r2SCAN+rVV10 predicts that Rb2Te2 (10-11) in P-62m, no. 189 has a surface energy of 0.26 J/m2. r²SCAN predicts that the (10-11) surface of Mn2Co4GaSi in R-3m (ending in half a plane of Ga over Co) has a surface energy of 2.49 J/m2. PET-MAD-S 1.6 (machine-learned potential) gives K2NiF4-type K2ZnF4 (001) (13.0 Å thick layer) a surface energy of 0.26 J/m2. r²SCAN predicts that Sr4Ga10Sn13 (211) in I-43m, no. 217 has a surface energy of 0.60 J/m2. r2SCAN+rVV10 gives Na2Pb3Br8 (100) in C2/m, no. 12 a surface energy of 0.12 J/m2. r²SCAN gives the (111) surface of Pb2Lu2O7 in Fd-3m (remark: may be polar) a surface energy of 0.95 J/m2. r2SCAN+rVV10 predicts that C9H7NaO7 (111) in P-1, no. 2 (top layer H, then H (out of HO), NaC2, O (out of HO) and O) has a surface energy of 0.24 J/m2. r2SCAN+U predicts that ZnNiO2 (10-14) in R-3m, no. 166 (top layer ZnNiO2, then ZnNiO2) has a surface energy of 0.98 J/m2. r²SCAN predicts that the (11-28) surface of Th2NiP2 in P63/mmc (no spin) has a surface energy of 1.56 J/m2. r2SCAN+rVV10 predicts that the (001) surface of Ba4LaSbSe4 in I4/m has a surface energy of 0.47 J/m2. r²SCAN predicts that the (10-1) surface of ScTiO3 in Cc has a surface energy of 1.38 J/m2. r²SCAN gives Sr2NbO3N (001) in Cmcm, no. 63 (top layer half a plane of ON, then Sr2NbO2) a surface energy of 1.14 J/m2.